First-principles data

formula & symmetry & theory & result \\
\hline
Ba$_{3}$CdO$_{4}$ & Cmmm & MACE-MPA-0 (machine-learned potential) & volume of the conventional unit cell (Z = 2) 323.4 Å³ \\
trifluoroborane & Cmc2$_{1}$ & r²SCAN+rVV10 & cell volume 193.3 Å³; number of atoms in the cell 16 \\
HfPt$_{3}$B & Pm$\bar{3}$m & DFT-PBEsol & unit cell volume (Z = 1) 75.24 Å³ \\
InBiO$_{4}$ & Cmmm & r²SCAN+D3(BJ)-ATM & unit cell volume 159.4 Å³; number of atoms in the cell 12 \\
Rb$_{3}$GeSe$_{3}$ & C2/m & r²SCAN+rVV10 & cell volume 951.2 Å³; number of formula units Z 4 \\
CsYZnS$_{3}$ & Cmcm & DFT-r2SCAN & unit-cell volume (Z = 4) 658.8 Å³ \\
A15 Zr3Sn & Pm-3n & r²SCAN-L & volume of the conventional unit cell (8 atoms) 179.2 Å³ \\
SmAlO3 & Pnma & DFT-r2SCAN & volume of the unit cell (20 atoms) 208.8 Å³ \\